Crystal  Symmetry  System  Method  Result
AsAlNSb  P3m1  on the lattice of InAlNSb  r²SCAN  electronic density of states near the Fermi level (within about 0.2 eV) 0.306 states/eV per atom
magnesium zinc oxide (MgZn2O3)  Immm  holes in the valence band  r2SCAN+SOC  maximum PF/τ at 300 K 41 ×10¹⁰ W/(m K² s); maximum PF/τ at 600 K 91 ×10¹⁰ W/(m K² s); maximum PF/τ at 900 K 120 ×10¹⁰ W/(m K² s)
YSeO4F  C2/m  -  r²SCAN  Y-site Vzz -5.04 ×10²¹ V/m²; asymmetry parameter of the electric field gradient at Y 0.16; Se-site Vzz -4.11 ×10²¹ V/m²; asymmetry parameter of the electric field gradient at Se 0.75; F-site Vzz 3.23 ×10²¹ V/m²; asymmetry parameter of the electric field gradient at F 0.33
C12H15N5O5  P-1  -  r2SCAN+rVV10  effective electron mass at 5° to the c direction 6.0 mₑ; electron effective mass m* along a direction tilted 15° from the reciprocal axis b* 6.4 mₑ; me* at 11° from the (100) plane normal 18 mₑ
BaLaAu2Sn2  P-3m1  -  SevenNet-0 (machine-learned potential)  bulk elastic modulus 46 GPa
La2AuCdSi2  P-6m2  on the lattice of La2AuZnSi2  HSE06  electronic density of states near the Fermi level (within about 0.2 eV) 0.552 states/eV per atom
magnesium cobalt tungsten oxide (Mg2CoWO6)  P2_1/c  -  r2SCAN+U  modulus of the Co atomic spin moment with SO coupling 2.56 μ_B
TaN (100) [Fm-3m] on Sb2Te3 (0001) [R-3m]  -  -  r2SCAN+rVV10  shortest interatomic distance across the interface 3.02 Å; interface dipole barrier -0.952 eV
niobium germanide (NbGe)  P2_13  -  r²SCAN  ρλ product 17.1 10⁻¹⁶ Ω m²; best-axis ρλ product 17.1 10⁻¹⁶ Ω m²; resistivity–mean free path product along the least favorable axis 17.1 10⁻¹⁶ Ω m²; net transport spin polarization along the majority-spin direction 0.00 %
wurtzite GaN  P63mc  F on N's site next to Sc on Ga's site  HSE06  (+2/0) level relative to the valence band maximum 2.58 eV; (+2/0) level's depth below the conduction band minimum 0.62 eV
CaAgPO4  Cmcm  -  r²SCAN  E above hull 21 meV per atom; cohesive energy per atom 5.21 eV atom⁻¹; volumetric mass density 4.49 g/cm^3
Ta-Zn compound Ta6Zn7  R-3m  -  r²SCAN  volumetric mass density 12.92 g/cm^3; ΔE vs. competing phases -11 meV per atom; cohesive energy per atom 4.62 eV atom⁻¹; DOS at EF 0.33 per eV per atom